Computed values

r²SCAN predicts that TiCu₃Au₂ (P6₃/mmc) has a volume of 14.5 Å^3/atom.

r2SCAN+U gives Mn₂CrO₆ (P3̄1m) a magnetization M of 0.22 μB per atom.

OFR2 predicts that MgY₂SnO₆ (R3̄) has a volume of 12.4 Å^3/atom.

r2SCAN+D3(BJ) predicts that BeZn₂STeSe (C2) has a mean clamped-ion dielectric constant of 6.413 and a long-wavelength index of refraction (isotropic average) of 2.532.

r2SCAN+rVV10 predicts that the ZrSiSe(001)/Bi₄Ge₃O₁₂(100) interface, coincidence cell 2 has a minimum distance across the interface d_min of 2.12 angstrom and a potential step due to the interface dipole of -0.811 eV.

r2SCAN+rVV10 with HSE06 band edges predicts that Pt(111)/LaOF(101) (remark: this method failed a lab check: a barrier's change between two metals on one substrate) has an electron injection barrier of 4.10 eV and a hole injection barrier of 2.29 eV.

r²SCAN predicts that V₁₃Mn₂ (P1̄) has a mean atoms-in-molecules (AIM) charge on V of 0.16 e and a mean atoms-in-molecules (AIM) charge on Mn of -1.06 e.

r²SCAN gives Ru₂GeSn (P4/mmm) a cell length a of 3.097 angstrom, a unit-cell parameter c of 6.290 angstrom, a mass density of 10.83 g/cm^3 and a mean nearest-neighbour (NN) spacing of 2.665 angstrom.

r2SCAN+rVV10 with HSE06 band edges gives a Ca antisite on the Ba site in Ba₂CaBi₂ (Cmc2₁) (Wyckoff 4a (0, 0.04, 0), at the chemical potential limit that most favors the defect) an energy of defect formation with the Fermi level at the gap centre of 0.27 eV.

r2SCAN+rVV10 gives C12H10O12Pb3 (C2/c) an electron occupation of the 6s subshell per lead atom of 1.9, a VBM-referenced center of mass of the occupied Pb 6s partial DOS of -5.19 eV, an electron occupation of the 6p subshell per lead atom of 0.9, a VBM-referenced center of mass of the occupied Pb 6p partial DOS of -3.15 eV, an electron occupation of the 1s subshell per hydrogen atom of 0.7 and a VBM-referenced center of mass of the occupied H 1s partial DOS of -4.81 eV.

r2SCAN with HSE06 band edges predicts that a Be-on-B substitution in BiB₃O₆ (Pca2₁) (Wyckoff 4a (0.0, 0.82, 0.08), at the chemical potential limit that most favors the defect) (remark: further charges may be stable) has a defect formation energy ΔH_D,q (q = +1, E_F = E_V) of 1.57 eV, a defect formation energy ΔH_D,q (q = 0, E_F = E_V) of 1.36 eV and a defect formation energy ΔH_D,q (q = -1, E_F = E_V) of 2.37 eV.

r²SCAN predicts that Ta₄FeCo (I422) has a DOS at the Fermi level (SOC included) of 0.69 per eV per atom and a cohesive energy with SOC of 6.64 eV/atom.

r2SCAN with HSE06 band edges gives β-Ga₂O₃(100) covered by TaN (remark: this method failed its lab check) an electron injection barrier of 0.43 eV and a hole injection barrier of 3.75 eV.

GGA-PBEsol predicts that Cd₂SiTe₄ (I4̄2m) has a softest optical mode frequency at q = 0 (negative if unstable) of 43.07 cm^-1, a mean clamped-ion dielectric constant of 8.785, a long-wavelength index of refraction (isotropic average) of 2.964 and an optical birefringence (extraordinary minus ordinary) of -0.021.

r2SCAN + SOC predicts that hole carriers in breyite (CaSiO₃) has a thermopower at 600 K for a doping level of 1e+18 cm⁻³ of 748 μV/K, a thermopower at 600 K for a doping level of 1e+19 cm⁻³ of 550 μV/K, a thermopower at 600 K for a doping level of 1e+20 cm⁻³ of 350 μV/K and a thermopower at 600 K for a doping level of 1e+21 cm⁻³ of 145 μV/K.

r2SCAN+U predicts that Ag₂PbNpCl₈ (P1̄) has a mean atoms-in-molecules (AIM) charge on Ag of 0.61 e, a mean atoms-in-molecules (AIM) charge on Pb of 1.36 e, a mean atoms-in-molecules (AIM) charge on Np of 2.34 e and a mean atoms-in-molecules (AIM) charge on Cl of -0.61 e.